CsMo$_3$S$_3$ [P6$_3$/m] by r2SCAN → E$_f$ -0.98 eV atom⁻¹
LiMgP [P-43m] by r2SCANh → E$_f$ -0.90 eV atom⁻¹
TlScS$_2$ [P6$_3$/mmc] by PBE → E$_f$ -1.39 eV atom⁻¹
rock-salt titanium carbide by r2SCAN → E$_f$ -0.98 eV atom⁻¹ [expt.: formation enthalpy -184.1 kJ/mol (298.15 K, oxygen bomb calorimetry)]